First-principles data

With LDA, we obtain for Tl2NaRhF6 [Fm-3m] (remark: doubtful) an orientationally averaged effective hole mass (harmonic average) of 7.576 mₑ.
With r2SCAN+rVV10, we obtain for monoclinic KCrCl3 [P21/c, no. 14] a ΔHf of -1.83 eV atom⁻¹. Experiment gives KCrCl3 (phase not stated) a formation enthalpy of -203.7 kcal/mol.